Calculated properties

## tetragonal ordered In0.5Al0.5Te in I4/mcm
PET-OMat-S (machine-learned potential) results
remark: without LO-TO splitting
ω_max(Γ): 329 cm-1

## triclinic ordered KSbS0.5TeSe0.5 in P1
MS-B86bl results
volume: 40.7 A^3/atom

## trigonal K2MgPd3S2 in P-3m1
hybrid DFT (HSE06) results
theoretical smallest valence-to-conduction band separation at the same k-point: 0.47 eV
theoretical band gap including spin-orbit coupling: 0.45 eV

## CoCN2 in P63/mmc, -2% biaxial strain in the (0001) plane
r2SCAN+rVV10 results
volume: 8.5 A^3/atom

## hexagonal LaPdGa in P-6m2
r2SCAN+SOC results
volume: 23.0 A^3/atom

## BaSm2PtO5 in P4/mbm
DFT (r2SCAN) results
EFG tensor eigenvalue Vzz for Ba: -5.69 ×10²¹ V/m²
ηQ(Ba): 0.00
unsigned quadrupole coupling constant (QCC) of Ba: 32.5 MHz
position of the highest-frequency peak in the barium NQR spectrum: 16.2 MHz

## tetragonal SrPdZnSn2 in P4/nmm
DFT (r2SCAN) results
D_calc: 6.97 g/cm3

## orthorhombic MnFe6Ga6 in Immm, dilute Al solute
DFT (r2SCAN) results
remark: it replaces Ga
enthalpy of dissolution per solute atom at saturation: 0.06 eV
volume change of the host lattice: -0.7 Å³ per solute atom
solute magnetic moment: -0.1 μB

## BeCN2 in I-42d, at 12 GPa
r2SCAN0 results
theoretical min. direct gap: 6.757 eV

## Ti2RhPt in C2/m
DFT (r2SCAN) results
bare plasma frequency ωpl: 4.79 eV
rms band velocity at the Fermi level: 4.22 ×10⁵ m/s
product of electrical resistivity ρ and carrier mean free path λ: 9.72 ×10⁻¹⁶ Ω m²
lowest plasma frequency ωp: 4.48 eV
maximum plasma frequency: 5.29 eV
ρλ along the most favorable axis: 8.88 ×10⁻¹⁶ Ω m²

## ScPd5Sn in P4/mmm
DFT (r2SCAN) results
⟨V_Bader⟩(Sc): 9.9 Å³
⟨V_Bader⟩(Pd): 18.5 Å³
⟨V_Bader⟩(Sn): 17.3 Å³

## LaVO4 in P21/c, interstitial V
r2SCAN with HSE06 band edges results
double donor level (2+/+) above Ev: 3.51 eV
double donor level (2+/+) below Ec: 1.64 eV
donor level (+/0) above Ev: 3.97 eV
donor level (+/0) below Ec: 1.18 eV
acceptor level (0/-) above Ev: 4.33 eV

## orthorhombic Ca3MgO4 in Pmmm
DFT (r2SCAN) results
G: 86.4 GPa
elastic modulus: 211 GPa
Poisson ratio (ν): 0.22
D_calc: 3.40 g/cm3
B: 125 GPa
elastic anisotropy index Aᵁ: 0.01

## trigonal Ba3CaRu2O9(01-11) slab in P-3m1, terminated by Ba2O (out of Ba3O) over O, from the bulk band edges
DFT (r2SCAN) results
surface EA: 1.80 eV

## orthorhombic IrIn3 in Pnma, neutral missing indium atom, site 8d at 0.17 0.55 0.86, In-rich
DFT (r2SCAN) results
unrelaxed E_form: 1.85 eV
change in net magnetisation: 0.0 μB

## orthorhombic Nb5Ga in Cmmm
DFT (r2SCAN) results
R at λ = 450 nm: 54 %
R at λ = 550 nm: 60 %
R at λ = 633 nm: 63 %
R at λ = 650 nm: 64 %